Simulation summary

CdCS3 (#167) was studied in LDA, where its unit cell volume (hexagonal axes, 30 atoms) equals 561.9 Å³ and its volume per atom equals 18.73 Å³. VTiGe4 (#22) was studied in PET-OMAD-S (machine-learned potential), where its unit cell volume (Z = 4) equals 356.6 Å³. Mn2VLa (#14) was studied in r2SCAN, where its unit cell volume equals 981.6 Å³ and its number of atoms in the cell equals 48. Within MACE-MPA-0 (machine-learned potential), In4AlN5 (I-4m2) is found to have a unit cell volume of 296.6 Å³ and a number of atoms in the cell of 20. Within MACE-MPA-0 (machine-learned potential), PbGe3Te4 (#221) is found to have a unit cell volume (8 atoms) of 236.1 Å³. TlGeS3 (#162) was studied in r2SCAN+D3(BJ), where its unit cell volume (10 atoms) equals 232.6 Å³. NaTiF4 (P21/c) was studied in r2SCAN+U, where its unit cell volume equals 159.6 Å³ and its number of formula units Z equals 2. ScYN2 (P4/nmm) was studied in PBEsol, where its unit cell volume (8 atoms) equals 102.6 Å³. Within r2SCAN, Sr4Nd4Ga3AlO16 (C2) is found to have a unit cell volume of 725.2 Å³ and a number of formula units Z of 2. Within PET-OMat-S+D3(BJ) (machine-learned potential), Rb2SrCd2S4 (C2/m) is found to have a unit cell volume (Z = 2) of 506.5 Å³. CaMnO3 (Pnma) was studied in PBE+U, where its unit cell volume (Z = 4) equals 216.6 Å³. Within rVV10, Pt4S2SeOTe4 (#8) is found to have a unit cell volume of 521.7 Å³ and a number of formula units Z of 2. Within r2SCAN+rVV10, Ba3OTe (#221) is found to have a unit cell volume of 152.0 Å³ and a number of atoms in the cell of 5. Sn3Te2Se (#155) was studied in r2SCAN, where its unit cell volume (hexagonal axes, Z = 3) equals 548.2 Å³ and its volume per atom equals 30.46 Å³. Within r2SCAN, Ga3PAsSb (#156) is found to have a unit cell volume of 572.7 Å³ and a number of formula units Z of 4. HfSSe (P3m1) was studied in PET-OMat-S+D3(BJ) (machine-learned potential), where its unit cell volume equals 68.83 Å³ and its number of formula units Z equals 1. InAgTeSe (#24) was studied in r2SCAN+rVV10, where its unit cell volume equals 486.6 Å³, its number of atoms in the cell equals 16 and its volume per atom equals 30.41 Å³. W3La4N10 (#139) was studied in r2SCAN, where its unit cell volume equals 457.3 Å³, its number of atoms in the cell equals 34 and its volume per atom equals 13.45 Å³. Within optB88-vdW, Cd2Zn2Ca3 (#71) is found to have a unit cell volume of 354.7 Å³ and a number of atoms in the cell of 14. La5AlO9 (R3) was studied in PBEsol, where its unit cell volume (hexagonal axes) equals 696.2 Å³ and its number of formula units Z equals 3. TaSi5Mo2Ru4 (#139) was studied in rMS-RPBEl, where its unit cell volume (24 atoms) equals 322.9 Å³ and its volume per atom equals 13.46 Å³. InCu4Fe (#216) was studied in GAM (remark: not the ground state), where its unit cell volume (Z = 4) equals 348.3 Å³. Within r2SCAN, Zn3Ca2SrBa6 (#35) is found to have a unit cell volume of 1062 Å³, a number of formula units Z of 2 and a volume per atom of 44.26 Å³. ScY2Si2 (#127) was studied in PBEsol, where its unit cell volume equals 215.5 Å³ and its number of atoms in the cell equals 10.